DFT-LDA gives BaMn2Sb2 in I4/mmm (remark: not the ground state) a net magnetic moment of 6.51 μB/formula unit.
HSE06 hybrid DFT gives tetragonal Fe2Nb5Ta in I4/mmm (remark: another spin order may be lower) a net magnetic moment of 1.71 μB/formula unit.
r2SCAN+rVV10 predicts that orthorhombic BaOHF in Imm2 has a net magnetic moment of 0.00 μB/formula unit.
DFT (PBEsol) gives hexagonal WFe2 in P63/mmc (remark: doubtful) a net magnetic moment of 1.21 μB/formula unit.
HSE06 hybrid DFT gives monoclinic Au4Co4W in Cm (remark: another spin order may be lower) a net magnetic moment of 7.45 μB/formula unit.
r2SCAN meta-GGA gives tetragonal Ag3La4 in I4/mmm a net magnetic moment of 2.2 μB/formula unit.
DFT (PBEsol) gives L12 Fe3Ge a net magnetic moment of 6.23 μB/formula unit.
r2SCAN+U gives FeWO4 in Cmmm a net magnetic moment of 0.00 μB/formula unit.
DFT (PBEsol) predicts that tetragonal CrGd2O6 in I-42m (remark: other calculations of this phase find no net moment) has a net magnetic moment of 14.00 μB/formula unit.
r2SCAN meta-GGA gives triclinic Zr3FeBa2F20 in P1 (remark: the magnetic order is undecided) a net magnetic moment of 4.00 μB/formula unit.
r2SCAN+U gives trigonal NiBiLaO6 in P312 a net magnetic moment of 0.00 μB/formula unit.
r2SCAN+U predicts that monoclinic UPbK2Br8 in P2/m has a net magnetic moment of 2.00 μB/formula unit.